With r²SCAN, we obtain for Hf2Co2Ga (Immm) a conventional cell volume (10 atoms) of 155.6 Å³. With PBE+D3, we obtain for KOs2O6 (Fd-3m) a unit cell volume of 1043 Å³ and a number of atoms in the cell of 72. Calculations on MoReS4 (Pm) with PBE+D3(BJ) yield a volume of the unit cell of 102.1 Å³, a number of formula units Z of 1 and a volume per atom of 17.02 Å³. Calculations on Sc5Ga4 (C2/m) with LDA yield a conventional cell volume (Z = 2) of 329.8 Å³. Calculations on Ga2Si2O7 (C2/m) with PET-OMAD-S (machine-learned potential) yield a unit-cell volume of 229.3 Å³, a number of atoms in the cell of 22 and a volume per atom of 10.42 Å³. With HSE06+D3(BJ), we obtain for VS3 (P-1) a conventional cell volume of 133.2 Å³ and a number of formula units Z of 2. Calculations on InSbO3 (R3m) with WC yield a unit-cell volume (hexagonal axes, 15 atoms) of 237.3 Å³. Calculations on Cr2SbBr2I (Pmm2) with rev-vdW-DF2 yield a cell volume of 159.3 Å³ and a number of formula units Z of 1. With r²SCAN, we obtain for Ti5Mn24 (I-43m) a volume of the conventional unit cell (58 atoms) of 825.3 Å³. Calculations on Cu2Al2Se3S (C2) with B3LYP yield a volume of the conventional unit cell (16 atoms) of 351.7 Å³. With HSE06, we obtain for SrZnInGa2 (C2) a conventional cell volume (10 atoms) of 226.7 Å³. With GGA-PBEsol, we obtain for CaZrB4C4 (P4/m) a volume of the conventional unit cell of 94.34 Å³, a number of atoms in the cell of 10 and a volume per atom of 9.434 Å³. With HSE06, we obtain for Hf4Ta2O13 (Ima2) a cell volume (76 atoms) of 798.8 Å³. With GGA-PBEsol, we obtain for fcc metallic rhodium a volume of the conventional unit cell (4 atoms) of 53.97 Å³. Calculations on Cd5ZnTe2S2Se2 (Cm) with PET-OMat-S (machine-learned potential) yield a volume of the unit cell of 706.6 Å³ and a number of atoms in the cell of 24. Calculations on cesium trichlorostannate (I4/mcm) with GGA-PBEsol yield a cell volume (Z = 4) of 662.3 Å³. Calculations on TiSiO3 (C2/m) with r2SCAN+U+rVV10 yield a unit cell volume (20 atoms) of 244.0 Å³. Calculations on Hf3NbN4 (Pmmm) with GGA-PBEsol yield a unit cell volume (8 atoms) of 88.98 Å³. With GGA-PBEsol, we obtain for AuCdSn3 (R-3m) a volume of the conventional unit cell (hexagonal axes, 30 atoms) of 861.6 Å³. Calculations on Nb3Mn8Ir (P3m1) with r²SCAN yield a conventional cell volume of 171.4 Å³, a number of atoms in the cell of 12 and a volume per atom of 14.28 Å³. Calculations on CaAl2P2 (P6_3/mmc) with r²SCAN yield a unit cell volume of 212.9 Å³, a number of atoms in the cell of 10 and a volume per atom of 21.29 Å³. With TM, we obtain for ScZrNi4Al2 (P-6m2) a unit cell volume of 114.2 Å³, a number of formula units Z of 1 and a volume per atom of 14.27 Å³. With r2SCAN+rVV10, we obtain for Cu2InBS4 (I-4) a cell volume of 276.3 Å³ and a number of atoms in the cell of 16. Calculations on Tl4HgTe3 (I4/mcm) with r2SCAN+rVV10 yield a unit-cell volume (32 atoms) of 975.4 Å³.